Simulation summary

| Compound | Symmetry | Theory | Result |
|---|---|---|---|
| CsK2AlAs2 | Ibam | r2SCAN+rVV10 shifted to the HSE06 gap | calculated onset–gap separation (E_onset − E_gap) 0.38 eV; direct absorption onset at α = 10 μm⁻¹ 2.16 eV; linear absorption coefficient (direct transitions, 589 nm) 8.6 per μm; maximum theoretical PV efficiency for a 0.5-micrometer-thick absorber (direct absorption only) 21.9 % |
| Pd3TeSe5 | P3m1 | rVV10 | wavenumber of the lowest-lying optical phonon at the Brillouin zone centre (negative if imaginary) 32.66 cm^-1 |
| La3SnSi | Cmmm | DFT-r2SCAN | bulk modulus B 53 GPa |
| Ba2GdTaO6 | Fm-3m | DFT-r2SCAN | number of 5d electrons per tantalum atom in filled states 2.4; centre of gravity of the occupied Ta 5d states with respect to the top of the valence band -3.32 eV; number of 2p electrons per oxygen atom in filled states 5.1; centre of gravity of the occupied O 2p states with respect to the top of the valence band -1.82 eV |